{"compound": "InPtTi", "space_group": "P-62m", "method": "DFT (PBEsol)", "unit cell volume [Å³]": 155.3, "number of formula units Z": 3}
{"compound": "InSCl", "space_group": "Pmmn", "method": "HSE06+D3", "unit cell volume (Z = 2) [Å³]": 138.7}
{"compound": "orthopyroxene zinc metasilicate", "method": "r2SCAN meta-GGA", "unit cell volume (80 atoms) [Å³]": 886.4}
{"compound": "thallium bismuth disulfide", "space_group": "R-3m", "method": "WC", "unit cell volume (hexagonal axes) [Å³]": 312.6, "number of formula units Z": 3, "volume per atom [Å³]": 26.05}
{"compound": "Sn3AlV12", "space_group": "Pmmm", "method": "PET-OMat-S (machine-learned potential)", "unit cell volume (Z = 1) [Å³]": 239.4}
{"compound": "Ta3NbSi4", "space_group": "Pmmm", "method": "DFT (PBE)", "unit cell volume (8 atoms) [Å³]": 126.7}
{"compound": "Al5Mg", "space_group": "P2/m", "method": "PBE+D3", "unit cell volume (Z = 1) [Å³]": 101.0}
{"compound": "Ca3NSb", "space_group": "P63/mmc", "method": "PET-MAD-S 1.6 (machine-learned potential)", "unit cell volume (10 atoms) [Å³]": 241.8, "volume per atom [Å³]": 24.18}
{"compound": "NpPaK2O6", "space_group": "Fm-3m", "method": "r2SCAN meta-GGA", "unit cell volume [Å³]": 643.6, "number of formula units Z": 4}
{"compound": "Mg3Ru2IrSn3", "space_group": "P-62m", "method": "r2SCAN meta-GGA", "unit cell volume [Å³]": 157.4, "number of atoms in the cell": 9, "volume per atom [Å³]": 17.49}
{"compound": "Al2CaGe2", "space_group": "P-3m1", "method": "DFT (PBE)", "unit cell volume [Å³]": 110.3, "number of atoms in the cell": 5}
{"compound": "Rb2YbCuCl6", "space_group": "Fm-3m", "method": "r2SCAN+rVV10", "unit cell volume (40 atoms) [Å³]": 1045, "volume per atom [Å³]": 26.12}